DFT results

crystal  symmetry  functional  remark  extinction coefficient at 589 nm
β-tin Si  I4_1/amd  PBEsol+D3  doubtful  5.791
orthorhombic ordered PbS0.25Se0.5Te0.25  F222  LDA  doubtful  3.875